Computed values

Formula & Space group & Functional & Result \\
\hline
orthorhombic yttrium nickel scandium oxide (YNi2ScO7) & No. 74 & r2SCAN+U & cell volume (44 atoms) 446.6 Å³ \\
tetragonal potassium copper bromide (KCu4Br5) & No. 82 & HSE & volume of the unit cell (Z = 2) 538.8 Å³; volume per atom 26.94 Å³ \\
orthorhombic Cd-Al compound Cd4Al & No. 71 & r²SCAN & conventional cell volume (Z = 2) 208.6 Å³; volume per atom 20.86 Å³ \\
monoclinic bismuth nitride (BiN) & No. 12 & PET-OMat-S+D3(BJ) (machine-learned potential) & unit cell volume 267.2 Å³; number of formula units Z 4 \\
orthorhombic perovskite MgTiO3 & No. 62 & HSE & unit-cell volume 195.2 Å³; number of formula units Z 4; volume per atom 9.762 Å³ \\
TiRuCoGa & F-43m & SevenNet-0 (machine-learned potential) & volume of the conventional unit cell (16 atoms) 215.3 Å³; volume per atom 13.46 Å³ \\
tetragonal Ga2AlAs2P & No. 119 & PET-OMAD-S (machine-learned potential) & unit cell volume 262.6 Å³; number of atoms in the cell 12 \\
Aurivillius-phase BaBi2Nb2O9 & - & r²SCAN & volume of the conventional unit cell (Z = 2) 383.3 Å³ \\
triclinic rubidium copper cobalt fluoride (RbCuCoF7) & No. 2 & r2SCAN+U & cell volume V 270.6 Å³; number of formula units Z 2 \\
tetragonal La-Cd-Ga compound La2CdGa2 & No. 127 & r²SCAN & cell volume V (Z = 2) 263.2 Å³ \\
cubic sodium strontium iridium hydride (NaSrIrH6) & No. 216 & r²SCAN & unit cell volume 413.6 Å³; number of atoms in the cell 36; volume per atom 11.49 Å³ \\
GeO & Cmc21 & rev-vdW-DF2 & unit cell volume 240.9 Å³; number of formula units Z 8; volume per atom 15.06 Å³ \\
tetragonal silver mercury aluminum telluride (AgHg2AlTe4) & No. 82 & r2SCAN+rVV10 & volume of the unit cell 518.9 Å³; number of formula units Z 2 \\
Ba2CdF6 & Immm & GGA-PBEsol & volume of the conventional unit cell 306.5 Å³; number of atoms in the cell 18 \\
ScSbO4 & P21/c & GGA-PBEsol & unit-cell volume 142.5 Å³; number of formula units Z 2 \\
monoclinic rubidium sodium niobium oxide (Rb4NaNb5O15) & No. 6 & r2SCANh & volume of the unit cell 675.0 Å³; number of formula units Z 2 \\